DFT results

Compound & Space group & Method & Absorption of a small sphere in water (400 to 700 nm) [μm²/μm³] & Absorption of a small sphere in water (700 to 1350 nm) [μm²/μm³] \\
\hline
monoclinic Ag₃Ga₃Al₂ & C2/m & DFT (r2SCAN) & 9.1 & 3.1 \\
tetragonal NiPd₄ & I4/mmm & DFT (r2SCAN) & 16 & 3.0 \\
rhombohedral SrAg₈In₃ & R3m & DFT (r2SCAN) & 19 & 3.4 \\
Ca2NiRuGe2 & P-4m2 & DFT (r2SCAN) & 20 & 6.1 \\
cubic Sr₃Rh₄Sn₄ & I-43m & DFT (r2SCAN) & 21 & 7.8 \\
monoclinic Y₆InAs₂Te₃ & C2/m & r2SCAN+rVV10 & 14 & 11 \\
trigonal Rh₂Ga₃ & P-3m1 & DFT (r2SCAN) & 22 & 8.5 \\
rhombohedral CaCu₉In₂ & R-3m & DFT (r2SCAN) & 19 & 2.8 \\
trigonal PdPt₃In₂Te₆ & P-3m1 & r2SCAN+rVV10 & 14 & 4.8 \\
Y4CTeSe2 & P2/m & DFT (r2SCAN) & 14 & 12 \\
orthorhombic V₃WRu₂ & Cmmm & DFT (r2SCAN) & 7.8 & 3.0 \\
Co2Si & Pnma & DFT (r2SCAN) & 17 & 4.7 \\